r2SCAN gives Cu3BiO6 [No. 65] a net moment of 0.40 μB per atom. r2SCAN gives CuMnLaP2 [No. 119] a net moment of 0.00 μB per atom. r2SCAN+U predicts that Cr3Ga5O12 [No. 11] (remark: the magnetic order is undecided) has a net moment of 0.15 μB per atom. r2SCAN+U gives MnMg30CuO32 [No. 123] (remark: the magnetic order is undecided) a net moment of 0.06 μB per atom. r2SCAN predicts that YSm2LiTe5 [No. 15] (remark: 4f moments left out) has a net moment of 0.00 μB per atom. r2SCAN gives NiDySb [No. 131] a net moment of 1.63 μB per atom. r2SCAN+rVV10 predicts that CoPaTe2 [R3m] has a net moment of 0.00 μB per atom. r2SCAN predicts that Re2LiO2F6 [No. 5] has a net moment of 0.00 μB per atom.